Q: What does DFT-PBEsol give for ZrTi3Cu4 (P4mm, tetragonal) (at the lattice parameters of ZrTi3Au4)?
A: The density of electronic states g(E) within roughly 0.2 eV on either side of the Fermi level is 0.717 states/eV per atom.